DFT results

According to r2SCAN, stage-1 RbC8 has a unit cell volume (Z = 8) of 961.2 Å³. At the r2SCAN level, Ni15Sb4As (P4/mmm) shows a volume of the conventional unit cell (20 atoms) of 246.4 Å³ and a volume per atom of 12.32 Å³. At the r2SCAN level, Nb2Au3 (Immm) shows a volume of the unit cell (10 atoms) of 173.8 Å³ and a volume per atom of 17.38 Å³. At the r2SCAN level, Y5C3As (Cmcm) shows a unit cell volume of 703.4 Å³, a number of formula units Z of 4 and a volume per atom of 19.54 Å³. According to r2SCAN, DyFe6GaGe5 (P-6m2) has a volume of the unit cell of 185.4 Å³ and a number of formula units Z of 1. At the r2SCAN level, TaRhGe (P-6m2) shows a volume of the unit cell of 45.51 Å³ and a number of atoms in the cell of 3. According to r2SCAN, Ir4Ga8B (I41/acd) has a unit cell volume (104 atoms) of 1535 Å³ and a volume per atom of 14.76 Å³. According to r²SCAN+rVV10, ZrOsTe (F-43m) has a cell volume V of 251.0 Å³ and a number of atoms in the cell of 12. According to r2SCAN, AlHfF7 (P21/c) has a unit cell volume of 412.9 Å³, a number of atoms in the cell of 36 and a volume per atom of 11.47 Å³. At the PBEsol level, LaRh2GeP (I4mm) shows a unit cell volume (10 atoms) of 171.4 Å³ and a volume per atom of 17.14 Å³. At the r2SCAN level, AlB2-type TaB2 shows a unit-cell volume of 27.42 Å³ and a number of atoms in the cell of 3. According to r2SCAN, Cs2Cu2Cd2Se3S (Cm) has a unit cell volume of 587.7 Å³, a number of formula units Z of 2 and a volume per atom of 29.38 Å³. According to GFN1-xTB (tight binding), B2NP (P-3m1) has a unit cell volume (Z = 2) of 82.29 Å³. At the PBE level, CaF2-type CoSi2 shows a volume of the conventional unit cell (12 atoms) of 153.9 Å³. At the PBE+SOC level, TiNiSi (F-43m) shows a cell volume of 173.5 Å³ and a number of formula units Z of 4. According to PBE, HfZrO4 (Pc) has a cell volume of 137.2 Å³ and a number of atoms in the cell of 12. At the HSE06 level, Ba2InRh3O8 (R3m) shows a volume of the conventional unit cell (hexagonal axes) of 629.7 Å³ and a number of atoms in the cell of 42. According to LDA, AlB2-type ThNi2 has a cell volume (3 atoms) of 51.34 Å³. According to r2SCAN, YCu4In (F-43m) has a cell volume of 370.8 Å³, a number of atoms in the cell of 24 and a volume per atom of 15.45 Å³. According to SCAN, SrPtAs (P-6m2) has a cell volume V of 69.87 Å³ and a number of formula units Z of 1. According to PET-OMat-S (machine-learned potential), TiTaC2 (R-3m) has a conventional cell volume (hexagonal axes) of 128.9 Å³ and a number of formula units Z of 3. At the PBE level, CuVO2S (P4/mmm) shows a unit cell volume (Z = 1) of 66.01 Å³. At the r²SCAN+rVV10 level, Dy2GeO5 (C2/c) shows a volume of the unit cell of 875.5 Å³ and a number of atoms in the cell of 64. At the PBEsol level, Mg3F2Br4 (I4/mmm) shows a conventional cell volume (Z = 2) of 451.3 Å³. At the r2SCAN level, Cu3MnFeS4 (I-42m) shows a unit-cell volume (Z = 4) of 621.7 Å³. According to PBEsol, Sr2SSe (P4/mmm) has a cell volume of 112.7 Å³, a number of formula units Z of 1 and a volume per atom of 28.18 Å³. According to LAK, rutile TaO2 (P42/mnm) has a unit-cell volume (Z = 2) of 72.13 Å³. According to SevenNet-0 (machine-learned potential), LiLaSb2 (P4/nmm) has a cell volume V (Z = 2) of 213.4 Å³. According to PBEsol, Zr3Si3N8 (Pm) has a unit cell volume of 190.0 Å³ and a number of atoms in the cell of 14. At the PET-OMat-S+D3(BJ) (machine-learned potential) level, BaSrTi2O6 (Amm2) shows a cell volume (20 atoms) of 251.0 Å³. According to r2SCAN, Cs3Ta2NbO9 (Cmmm) has a unit cell volume of 417.7 Å³ and a number of atoms in the cell of 30. At the PBEsol level, Rb2NaP (P63/mmc) shows a cell volume of 263.7 Å³, a number of formula units Z of 2 and a volume per atom of 32.96 Å³.